Simulation summary

formula & symmetry & theory & remark & result \\
\hline
C6H4Br2S3 & P21/c, monoclinic & r²SCAN+rVV10 & - & ΔE_hull 226 meV atom⁻¹; cohesive energy of the solid 4.41 eV atom⁻¹; calculated density 2.43 g cm⁻³ \\
In5Sn6 & C2/m, monoclinic & r2SCAN & without LO-TO splitting & highest optical phonon frequency at Γ 141 cm^-1 \\